Simulation summary

Formula, Symmetry, Theory, Result
BiZrTaO6, P-31c, DFT (r2SCAN), "rms thermal displacement of Bi atoms parallel to c at 298 K 0.096 Å; root mean square atomic displacement (Bi, ⊥ c, 298 K) 0.109 Å; rms thermal displacement of Zr atoms parallel to c at 298 K 0.098 Å; root mean square atomic displacement (Zr, ⊥ c, 298 K) 0.066 Å; rms thermal displacement of Ta atoms parallel to c at 298 K 0.084 Å; root mean square atomic displacement (Ta, ⊥ c, 298 K) 0.064 Å"
Ca₅N₂S₂, #12, DFT (r2SCAN), root mean square displacement (RMSD) of S along the crystallographic a axis at 298 K 0.087 Å; root mean square displacement (RMSD) of S along the crystallographic b axis at 298 K 0.090 Å; rms thermal displacement of S atoms parallel to c at 298 K 0.103 Å
CoSrOSe, #186, DFT (r2SCAN), "rms thermal displacement of Se atoms parallel to c at 298 K 0.096 Å; root mean square atomic displacement (Se, ⊥ c, 298 K) 0.091 Å"
La2GeI2, R-3m, r2SCAN+rVV10, "rms thermal displacement of La atoms parallel to c at 298 K 0.100 Å; root mean square atomic displacement (La, ⊥ c, 298 K) 0.090 Å; rms thermal displacement of Ge atoms parallel to c at 298 K 0.099 Å; root mean square atomic displacement (Ge, ⊥ c, 298 K) 0.093 Å; rms thermal displacement of I atoms parallel to c at 298 K 0.111 Å; root mean square atomic displacement (I, ⊥ c, 298 K) 0.123 Å"
Ho₃PrS₆, #11, DFT (r2SCAN), root mean square displacement (RMSD) of Pr along the crystallographic a axis at 298 K 0.082 Å; root mean square displacement (RMSD) of Pr along the crystallographic b axis at 298 K 0.075 Å; rms thermal displacement of Pr atoms parallel to c at 298 K 0.084 Å; root mean square displacement (RMSD) of Ho along the crystallographic a axis at 298 K 0.088 Å; root mean square displacement (RMSD) of Ho along the crystallographic b axis at 298 K 0.082 Å; rms thermal displacement of Ho atoms parallel to c at 298 K 0.084 Å
BaGe2P2, P42mc, DFT (r2SCAN), "rms thermal displacement of Ba atoms parallel to c at 298 K 0.112 Å; root mean square atomic displacement (Ba, ⊥ c, 298 K) 0.120 Å; rms thermal displacement of Ge atoms parallel to c at 298 K 0.087 Å; root mean square atomic displacement (Ge, ⊥ c, 298 K) 0.088 Å; rms thermal displacement of P atoms parallel to c at 298 K 0.103 Å; root mean square atomic displacement (P, ⊥ c, 298 K) 0.091 Å"
Fe6AlGe, P4/mmm, DFT (r2SCAN), "rms thermal displacement of Fe atoms parallel to c at 298 K 0.071 Å; root mean square atomic displacement (Fe, ⊥ c, 298 K) 0.071 Å; rms thermal displacement of Al atoms parallel to c at 298 K 0.070 Å; root mean square atomic displacement (Al, ⊥ c, 298 K) 0.072 Å; rms thermal displacement of Ge atoms parallel to c at 298 K 0.070 Å; root mean square atomic displacement (Ge, ⊥ c, 298 K) 0.069 Å"
Sr2Bi2O2Se3, C2/m, DFT (r2SCAN), root mean square displacement (RMSD) of O along the crystallographic a axis at 298 K 0.117 Å; root mean square displacement (RMSD) of O along the crystallographic b axis at 298 K 0.101 Å; rms thermal displacement of O atoms parallel to c at 298 K 0.116 Å; root mean square displacement (RMSD) of Se along the crystallographic a axis at 298 K 0.122 Å; root mean square displacement (RMSD) of Se along the crystallographic b axis at 298 K 0.106 Å; rms thermal displacement of Se atoms parallel to c at 298 K 0.156 Å
Hf4AlC3, P63/mmc, DFT (r2SCAN), "rms thermal displacement of Hf atoms parallel to c at 298 K 0.051 Å; root mean square atomic displacement (Hf, ⊥ c, 298 K) 0.049 Å; rms thermal displacement of Al atoms parallel to c at 298 K 0.061 Å; root mean square atomic displacement (Al, ⊥ c, 298 K) 0.121 Å; rms thermal displacement of C atoms parallel to c at 298 K 0.063 Å; root mean square atomic displacement (C, ⊥ c, 298 K) 0.058 Å"
ZrHfS₄, #12, r2SCAN+rVV10, root mean square displacement (RMSD) of S along the crystallographic a axis at 298 K 0.096 Å; root mean square displacement (RMSD) of S along the crystallographic b axis at 298 K 0.085 Å; rms thermal displacement of S atoms parallel to c at 298 K 0.093 Å
Bi₆Ca₄O₁₃, #38, DFT (r2SCAN), root mean square displacement (RMSD) of Ca along the crystallographic a axis at 298 K 0.098 Å; root mean square displacement (RMSD) of Ca along the crystallographic b axis at 298 K 0.089 Å; rms thermal displacement of Ca atoms parallel to c at 298 K 0.082 Å; root mean square displacement (RMSD) of Bi along the crystallographic a axis at 298 K 0.084 Å; root mean square displacement (RMSD) of Bi along the crystallographic b axis at 298 K 0.089 Å; rms thermal displacement of Bi atoms parallel to c at 298 K 0.087 Å
brownmillerite Sr2In2O5, Ima2, DFT (r2SCAN), root mean square displacement (RMSD) of O along the crystallographic a axis at 298 K 0.098 Å; root mean square displacement (RMSD) of O along the crystallographic b axis at 298 K 0.094 Å; rms thermal displacement of O atoms parallel to c at 298 K 0.108 Å